First-principles data

At the r²SCAN level, Na2Nb2Si3O12 in P213 shows a unit-cell volume of 1042 Å³ and a number of formula units Z of 4.